Calculated properties

Compound & Theory & Remark & Work of separation W$_{sep}$ [J/m2] \\
\hline
D88 Ti$_5$Si$_3$(10-10)/cubic ScNiSb(110) junction & r2SCAN+rVV10 & this method failed a lab check: work of separation & 2.96 \\